formula & space group & system & functional & result \\
\hline
Aurivillius-phase Bi₂W₂O₉(100) surface & Pbcn & terminated by a half layer of O, with O and W beneath, from the bulk band edges & HSE06 & surface electron affinity 5.22 eV \\
C₁₁H₇Co₂N₃O₇ & P1̄ & - & r2SCAN+rVV10 & elastic constant (C24) -4.7 GPa; elastic constant (C25) -4.1 GPa; elastic constant (C26) -8.5 GPa; elastic constant (C34) 4.5 GPa; elastic constant (C35) -15.3 GPa; elastic constant (C36) -2.1 GPa \\